At the r2SCAN with HSE06 band edges level, praseodymium on the strontium site in Sr2ZnO3 in #62 (growth environment most conducive to this defect, lattice site 4c (0.09, 0.25, 0.22)) shows a defect formation energy with E_F halfway between the VBM and CBM of -0.55 eV. At the r2SCAN+U level, Cu6MgOF11 in #1 shows an E_hull of 81 meV per atom and a density ρ of 4.79 g/cm^3. According to r2SCAN, LiMnO4 in #63 (at 300 kelvin) has a percentage ratio of third-order to harmonic forces under classical thermal sampling of 14, a percent 4-phonon contribution to τ⁻¹ of heat-carrying phonons of 24 and a wave-like tunneling share of κ_L in percent of 16. According to PBEsol, BaLuO6Br in #149 (P = 9 GPa) has a lowest optical phonon frequency at Γ (imaginary shown as negative) of -88.87 cm^-1.